Calculated properties

Task: estimate the r²SCAN+rVV10 result for the (100) surface plane of orthorhombic Y<sub>6</sub>RhTe<sub>2</sub> (Pnma) (terminated by YTe over Y).
Answer: outward relaxation of surface Y atoms relative to the slab center -0.20 angstrom and outward relaxation of surface Te atoms relative to the slab center -0.06 angstrom